DFT results

[DFT-r2SCAN] LiBaTaO4 (I-4): volume of the unit cell (Z = 2) = 231.8 Å³
[DFT-r2SCAN] PtNi2 (I4/mmm): volume of the unit cell = 73.79 Å³, number of formula units Z = 2
[DFT (LDA)] ThSe3 (P21/m): volume of the unit cell = 220.1 Å³, number of atoms in the cell = 8
[DFT-r2SCAN] Hf3Ti2N5 (I4/mmm): volume of the unit cell (20 atoms) = 217.7 Å³, volume per atom = 10.89 Å³
[DFT-r2SCAN] tetragonal TlInSe2: volume of the unit cell = 461.4 Å³, number of formula units Z = 4
[DFT-r2SCAN] Ti4CoIr (P3m1): volume of the unit cell = 89.94 Å³, number of atoms in the cell = 6
[r2SCAN+rVV10] RbLaTeCl2 (Cmcm): volume of the unit cell (Z = 4) = 722.2 Å³, volume per atom = 36.11 Å³
[SOGGA] Ti2Ru6B (Fm-3m): volume of the unit cell = 472.1 Å³, number of formula units Z = 4
[PBE0] beta-Ti3Au: volume of the unit cell = 132.2 Å³, number of atoms in the cell = 8, volume per atom = 16.53 Å³
[DFT-PBEsol] CoWP (Pnma): volume of the unit cell (Z = 4) = 142.3 Å³
[DFT-r2SCAN] half-Heusler LiZnAs (F-43m): volume of the unit cell (Z = 4) = 205.8 Å³
[r2SCAN+rVV10+SOC] Mg2SnPbS2Se2 (Cm): volume of the unit cell (Z = 2) = 365.1 Å³
[PBE+D3(BJ)] Ca3AsPO7 (I4mm): volume of the unit cell = 287.0 Å³, number of formula units Z = 2
[DFT-r2SCAN] AgAlGeO4 (I-4): volume of the unit cell (14 atoms) = 200.3 Å³
[DFT-PBE] hexagonal β-CuSCN: volume of the unit cell = 141.3 Å³, number of atoms in the cell = 8
[MACE-MPA-0 (machine-learned potential)] Cu4WO4 (I4/mmm): volume of the unit cell (Z = 2) = 199.1 Å³, volume per atom = 11.06 Å³